Simulation summary

Ru (Fm-3m) was studied in LAK, where its cell volume V (4 atoms) equals 56.54 Å³.
Within PET-OMAD-S+D3(BJ) (machine-learned potential), β-LiAsSe2 is found to have a cell volume V (Z = 4) of 307.9 Å³ and a volume per atom of 19.24 Å³.
Within optB86b-vdW, ZnSrSi (P63/mmc, no. 194) is found to have a cell volume V (6 atoms) of 141.5 Å³.
AlBr3 (C2/m) was studied in r2SCAN+rVV10, where its cell volume V (16 atoms) equals 430.1 Å³ and its volume per atom equals 26.88 Å³.
dolomite CaMg(CO3)2 (R-3) was studied in r2SCAN+D3, where its cell volume V (hexagonal axes) equals 315.9 Å³, its number of formula units Z equals 3 and its volume per atom equals 10.53 Å³.
Within r2SCAN, Al3Y5C4 (C2/m, no. 12) is found to have a cell volume V (Z = 2) of 442.3 Å³ and a volume per atom of 18.43 Å³.
WTe3SeBr (P-1, no. 2) was studied in r2SCAN+rVV10, where its cell volume V (12 atoms) equals 352.2 Å³ and its volume per atom equals 29.35 Å³.
Within r2SCAN, ZnZrSc4 (P4/mmm, no. 123) is found to have a cell volume V (Z = 1) of 135.8 Å³ and a volume per atom of 22.64 Å³.